Calculated properties

crystal & space group & system & theory & result \\
\hline
La2IrZn & P2_1/m & - & r²SCAN & average QTAIM charge of La 1.28 e; average QTAIM charge of Ir -1.91 e; average QTAIM charge of Zn -0.66 e \\
Heusler Co2NbSn(111) & - & outermost layer half a layer of Nb, subsurface Co & r²SCAN & γ_surf 2.23 J/m^2 \\
ZrSiO4 & I4_1/amd & La at the Zr position adjacent to P at the Si position & r²SCAN & metastable ε(0/-) − E_v 5.26 eV; metastable ε(-/2-) − E_v 4.70 eV \\
ScNi8P2 & C2/m & - & r²SCAN & C46 -5.0 GPa \\